Calculated properties

compound; space group; method; remark; result
tetragonal Mg₂Pb₃S₅; I4/mmm; GGA-PBEsol; -; "unit cell volume 458.0 Å³; number of atoms in the cell 20; volume per atom 22.90 Å³"
hexagonal Ag₂MgSr; P6₃/mmc; r²SCAN; -; unit cell volume (Z = 2) 208.9 Å³
Ca4Cu3Si; Pmm2; r²SCAN; -; unit cell volume (8 atoms) 191.8 Å³
trigonal BeMn₂Se₂Te; P3m1; HSE; not the ground state; unit cell volume (6 atoms) 150.2 Å³